DFT results

| Compound | Symmetry | Theory | Optical dielectric constant (real part, 633 nm) | Absorptive part ε2 of the complex permittivity for 633 nm light |
|---|---|---|---|---|
| Y3Zn9Al2 | Immm | DFT (r2SCAN) | -5.0 | 19 |
| Ti | P63/mmc | DFT (r2SCAN) | -0.05 | 21 |
| Y2PdZn3Ga4 | P-4m2 | DFT (r2SCAN) | -4.0 | 22 |
| Ti4CON2 | P2/m | DFT (r2SCAN) | -8.1 | 9.3 |
| SrRh6Sn6 | Immm | DFT (r2SCAN) | 1.7 | 17 |
| NiPdCuZn | F-43m | DFT (r2SCAN) | -9.2 | 23 |
| MgZr2In3 | Cmmm | DFT (r2SCAN) | 7.1 | 19 |
| Y3CoGa5 | P-62m | DFT (r2SCAN) | 3.4 | 26 |
| Ti4GePN2 | P-6m2 | DFT (r2SCAN) | -1.8 | 25 |
| WMoCr2 | P4/mmm | DFT (r2SCAN) | 7.9 | 33 |
| CsMg4Pb2 | R-3m | DFT (r2SCAN) | 3.4 | 21 |
| SrMg3Si3 | Cmcm | DFT (r2SCAN) | 16 | 11 |
| SrMg3Ag9 | C2/m | DFT (r2SCAN) | -20 | 7.8 |
| Ni3RhGe2 | Pmc2_1 | DFT (r2SCAN) | 1.8 | 22 |
| Nb4AuGeC2 | P-6m2 | DFT (r2SCAN) | -1.1 | 21 |
| Y2Ru2Sn | Immm | DFT (r2SCAN) | 0.35 | 18 |
| Mg3PdAl3Si2 | P-62m | DFT (r2SCAN) | 4.1 | 35 |
| La2Pd3As | Fmmm | DFT (r2SCAN) | 2.6 | 16 |
| Ga5Al | P21/m | DFT (r2SCAN) | -31 | 49 |
| LaMg5Zn2 | Immm | DFT (r2SCAN) | -15 | 21 |
| Ca2IrPt3Si4 | P-4m2 | DFT (r2SCAN) | -5.4 | 14 |
| MoCrIr6 | P-6m2 | DFT (r2SCAN) | 14 | 38 |
| Sc2NiPt3Ga2 | P3m1 | DFT (r2SCAN) | -2.1 | 16 |
| Mg8Rh2Ag | C2/m | DFT (r2SCAN) | -6.0 | 17 |
| La3Sn | Pm-3m | DFT (r2SCAN) | -7.9 | 20 |
| Hf5TaN6 | C2/m | DFT (r2SCAN) | -21 | 5.2 |
| Li2NiPdCd2In2 | P-4m2 | DFT (r2SCAN) | -5.1 | 13 |
| TaPd2Au | Pmmm | DFT (r2SCAN) | 5.8 | 21 |
| Pt3Cu4Au2 | C2/m | DFT (r2SCAN) | -11 | 20 |
| Zr2RhCu | P2_1/m | DFT (r2SCAN) | -1.8 | 20 |
| ZrCuZnSn | Pmmm | DFT (r2SCAN) | 8.0 | 16 |
| Ag7Zn2Al2 | Imm2 | DFT (r2SCAN) | -15 | 13 |